Computed values

We ran r²SCAN on Sn4GaPt3La2 (P-4m2) and found that its states at the Fermi level per eV per atom of its element (Sn 5p) is 0.26.

We ran r²SCAN on SnCaBa (P4/nmm) (remark: without LO-TO splitting) and found that its highest zone-center phonon frequency is 195 cm⁻¹.

When CuCaSF (P4/nmm) is calculated with r²SCAN, the mean phonon frequency (Ca) is 199 cm-1, the mean phonon frequency (Cu) is 97 cm-1, the mean phonon frequency (S) is 229 cm-1 and the mean phonon frequency (F) is 286 cm-1.

We ran r²SCAN+rVV10 on BiTeCl (P63mc) (at 300 K) and found that its frequency below which heat is carried in 100 nm grains (50%) is 37 cm-1 and its frequency below which heat is carried in 100 nm grains (90%) is 101 cm-1.

We ran r²SCAN on ZnAgSr3 (P21/m) and found that its electrons per atom (filled shells, Ag 4d) is 9.9, its band centre from the Fermi level (filled shells, Ag 4d) is -4.93 eV, its electrons per atom (filled shells, Zn 3d) is 10 and its band centre from the Fermi level (filled shells, Zn 3d) is -7.32 eV.

We ran HSE on Pb3Lu2O6 (R-3c) and found that its calculated least direct gap is 3.69 eV.

We ran Boltzmann equation in r²SCAN+rVV10 on orthorhombic perovskite barium hafnium sulfide (temperature: 300) and found that its mean lattice thermal conductivity at 300 K by the Boltzmann equation in r2SCAN is 1.88 W/(m K), its lattice thermal conductivity in its worst direction at 300 K by the Boltzmann equation in r2SCAN is 1.73 W/(m K), its ratio of the best direction's lattice thermal conductivity to the worst's at 300 K by the Boltzmann equation in r2SCAN is 1.15, its mean width of the phonons, as a share of their frequency, at 300 K by the Boltzmann equation in r2SCAN is 3.65 % and its share of the lattice thermal conductivity that is tunnelling between modes at 300 K by the Boltzmann equation in r2SCAN is 17.12 %.

We ran r²SCAN on Zr2FeIn (P4/mmm) and found that its field gradient Vzz (Zr) is 2.09 ×10²¹ V/m², its field gradient's asymmetry (Zr) is 0.00, its quadrupole coupling size (Zr) is 8.88 MHz, its highest NQR line (Zr) is 2.67 MHz, its field gradient Vzz (Fe) is 2.03 ×10²¹ V/m² and its field gradient's asymmetry (Fe) is 0.00.